Calculated properties

[PBEsol] NaGeO6I (P312): conventional cell volume = 114.3 Å³, number of atoms in the cell = 9, volume per atom = 12.70 Å³
[r²SCAN] BaLa3Y2ScHfO12 (P1, triclinic): volume of the conventional unit cell (Z = 1) = 292.4 Å³, volume per atom = 14.62 Å³
[PBEsol] Cs2PdI6 (I4/mmm, tetragonal): volume of the conventional unit cell (18 atoms) = 701.5 Å³, volume per atom = 38.97 Å³
[r²SCAN] SrAu4Al (Cmcm, orthorhombic): unit cell volume (Z = 4) = 493.4 Å³
[r²SCAN] Zn3Sb2Se6 (I-43m): volume of the conventional unit cell (44 atoms) = 1280 Å³, volume per atom = 29.10 Å³
[PBEsol] TiMnCo4Pb2 (P4/nmm, tetragonal): volume of the unit cell (Z = 2) = 222.4 Å³
[LDA] Y2LuAlS6 (R3, rhombohedral): unit cell volume (hexagonal axes) = 645.2 Å³, number of atoms in the cell = 30
[HSE06] NbCoSn (F-43m, cubic): conventional cell volume = 204.5 Å³, number of atoms in the cell = 12, volume per atom = 17.04 Å³